Rb2RhNp3O12 [P-1] / r2SCAN shifted to the HSE06 gap / long-wavelength limit of the optical refractive index n_∞: 2.27 / electronic dielectric constant: 5.15 / refractive index n (λ = 589 nm): 2.22 / birefringence Δn at long wavelengths: 0.281 / Δn(589 nm): 0.057 / threshold energy for direct absorption of 1 per micrometer: 1.53 eV
SrLa2WO7 [P21/c, monoclinic] / r2SCAN / incompressibility: 106 GPa
Er(SeO3)F [P21/c, monoclinic] / r2SCAN / phonon cut-off frequency ν_max: 876 cm⁻¹ / frequency of the uppermost LO branch as q → 0: 876 cm⁻¹ / ⟨ω_ph⟩: 335 cm⁻¹ / first-moment Debye temperature: 642 K / largest phonon band gap: 107 cm⁻¹ / ZPVE: 62.2 meV/atom
filled skutterudite NpFe4P12 / r2SCAN / CBM effective mass: 5.90 m_0
CoRuO4 [P21/c, monoclinic] / r2SCAN+U / E_f: -1.15 eV/atom
UNb2O7 [Cmcm, orthorhombic] / r2SCAN+U / CIELAB lightness: 49 / CIE a*: 2 / colour coordinate b*: -1 / chroma C*: 2
ordered Hg0.25Zn0.75Se [Pmn21, orthorhombic], Zn-site Al, at (0, 0.83, 0.49), Wyckoff 2a / DD-RSH-CAM / trap level E_t − E_v (+/0): 2.19 eV / trap depth E_c − E_t (+/0): 0.01 eV
LaAl3O6 [C2/c, monoclinic] / r2SCAN+SOC / band gap E_g including spin-orbit coupling (r2SCAN): 4.67 eV
rhombohedral RbLuS2(0001)/cubic GaP(111)B interface / r2SCAN+rVV10 / work of interfacial separation: 0.590 J m⁻² / shortest interatomic distance across the interface: 3.40 angstrom / interface dipole barrier: -3.27 eV
CuSi [Immm, orthorhombic], at a pressure of 10 GPa / r2SCAN (remark: without LO-TO splitting) / top zone-centre optical mode: 480 cm⁻¹
NbVO5 [P21/m], (010) surface, 7.4 Å film / r2SCAN+D3(BJ) / E_vac − E_VBM: 7.13 eV
Ba2ZrNbO6 [Fm-3m, cubic] / r2SCAN / E_f: -3.39 eV/atom
KSrRhH6 [F-43m, cubic], +1% (110) biaxial strain / r2SCAN / static dielectric constant: 8.0
KFeP2S7 [C2] / r2SCAN / E(VB) − E(VB−1) in the spin channel of the valence-band maximum: 0.09 eV
CsAlSiO4 [Pna21] / r2SCAN / Cs-projected mean phonon frequency: 59 cm⁻¹ / Al-projected mean phonon frequency: 499 cm⁻¹ / Si-projected mean phonon frequency: 605 cm⁻¹ / O-projected mean phonon frequency: 489 cm⁻¹
Ca3Rh4Sb4 [Immm] / r2SCAN / closest Rh–Sb contact distance: 2.66 angstrom / closest Ca–Sb contact distance: 3.10 angstrom
Zn3HfO5 [Pnma, orthorhombic] / r2SCAN / cell volume per atom: 11.7 Å^3/atom
Np2Ru3Si [R-3m] / r2SCAN / incompressibility: 160 GPa
Sr2InTaO6 [C2/m, monoclinic], In-site Mg / r2SCAN with HSE06 band edges (remark: further charges may be stable) / number of singly occupied orbitals in the +2 charge state: 1 / number of singly occupied orbitals in the 0 charge state: 1 / number of singly occupied orbitals in the -1 charge state: 0.00
Ca2Cd2As2Te [R-3m, rhombohedral] / HSE06+D3 / net spin moment: 0.00 μB per atom
LaAg8Sn3 [P3m1] / r2SCAN / DOS(E_F) (with SOC): 0.35 per eV per atom
ordered GaSe0.375S0.625 [P1, triclinic], neutral Ga vacancy (site 1 of 8), supercell size: 32 atoms, reference: pure elements / r2SCAN+D3(BJ) / energy of formation: 3.59 eV
Sc2HfSe4 [Cmmm, orthorhombic] / r2SCAN / lowest optical phonon frequency at Γ (imaginary shown as negative): 74.32 cm⁻¹
C7H7CuNO6 [C2/c, monoclinic] / r2SCAN+rVV10 / E_f: -0.61 eV/atom
TlInCl2 (210) surface [Fm-3m, cubic] / r2SCAN+rVV10 / surface energy: 0.27 J m⁻²
ordered LaZnIn0.5Ga0.5 [P3m1, trigonal] / r2SCAN / spectral position of the reflectivity minimum: 540 nm / reflectance at the local minimum of the reflection spectrum: 54 %
Sb2CrO2S3 [I4/mmm, tetragonal], AFM, alternating (101) planes / r2SCAN / density of states within about 0.4 eV of the Fermi energy: 0.383 states/eV per atom / max. atomic spin moment m_s: 2.938 μB
rhombohedral ZnPdF6(01-12)/monoclinic ScTaO4(010) interface / r2SCAN+rVV10 / work of interfacial separation: 0.65 J m⁻² / shortest interatomic distance across the interface: 2.19 angstrom / interface dipole barrier: 0.29 eV
B3 BeTe / HSE06+D3 / cell volume per atom: 21.3 Å^3/atom
cubic Y2O3 [Ia-3, cubic], Ca-Si pair (Ca_{Y}–Si_{Y}) / HSE06 (remark: shallow levels aren't counted) / lowest stable q: -2 e
LaBi3Ni4O12 [P1, triclinic] / r2SCAN+U / rigidity modulus: 64 GPa / Young's modulus (Y): 167 GPa
ordered HfGa0.5Al2.5 [Pbam, orthorhombic] / r2SCAN / CIELAB lightness: 74 / CIE a*: 3 / colour coordinate b*: -4 / chroma C*: 5